DFT results

Crystal; Space group; Theory; Calculated Eg [eV]
InGaNSb; Pm; HSE06; 0.00